Simulation summary

We ran PBEsol on ZnGaCu (P4/nmm) and found that its cell volume V (6 atoms) is 92.22 Å³. When Ni2InO4 (Fd-3m) is calculated with r2SCAN+U, the cell volume V is 619.9 Å³, the number of formula units Z is 8 and the volume per atom is 11.07 Å³. We ran MACE-MPA-0 (machine-learned potential) on BiNbK2O6 (Fm-3m) and found that its cell volume V is 576.0 Å³ and its number of atoms in the cell is 40. We ran HSE06 on RhYBC (P4/nmm) and found that its cell volume V (Z = 2) is 105.0 Å³. When wurtzite InAs (P63mc) is calculated with PBE, the cell volume V is 120.3 Å³ and the number of formula units Z is 2. We ran PET-OMat-S (machine-learned potential) on CoNiAl4 (R-3m) and found that its cell volume V (hexagonal axes, 18 atoms) is 272.8 Å³. When Ti2Zr2C3 (C2/m) is calculated with PBEsol, the cell volume V is 182.7 Å³ and the number of atoms in the cell is 14. We ran optB88-vdW on Mg2HfO4 (C2/m) and found that its cell volume V (14 atoms) is 179.1 Å³. When ZnGePAs (Cc) is calculated with PBEsol, the cell volume V (16 atoms) is 335.4 Å³. We ran PBE+U on NaMn6TlO12 (P2) and found that its cell volume V (Z = 1) is 287.8 Å³. We ran PBEsol on CuNa5Sb2 (R-3m) and found that its cell volume V (hexagonal axes, Z = 3) is 629.0 Å³. We ran r2SCAN on GaIn12Ca3 (P4/mmm) and found that its cell volume V is 406.2 Å³, its number of formula units Z is 1 and its volume per atom is 25.39 Å³.